DFT results

When LaRhCuP2 in I-4m2 is calculated with r2SCAN, the mean Bader atomic volume of lanthanum is 19.8 Å3, the mean Bader atomic volume of rhodium is 17.0 Å3, the mean Bader atomic volume of copper is 11.7 Å3 and the mean Bader atomic volume of phosphorus is 17.3 Å3.

We ran r2SCAN+U on orthorhombic WZrMn2O8 in Cmmm and found that its mean Bader atomic volume of manganese is 8.2 Å3, its mean Bader atomic volume of zirconium is 10.0 Å3, its mean Bader atomic volume of tungsten is 8.5 Å3 and its mean Bader atomic volume of oxygen is 13.0 Å3.

When hexagonal Ga3Zn6La2 in P-62m is calculated with r2SCAN, the mean Bader atomic volume of lanthanum is 23.1 Å3, the mean Bader atomic volume of zinc is 17.7 Å3 and the mean Bader atomic volume of gallium is 20.8 Å3.

When Sc2ZrInB in P4/mmm is calculated with r2SCAN, the mean Bader atomic volume of scandium is 12.2 Å3, the mean Bader atomic volume of zirconium is 17.5 Å3, the mean Bader atomic volume of indium is 39.3 Å3 and the mean Bader atomic volume of boron is 19.9 Å3.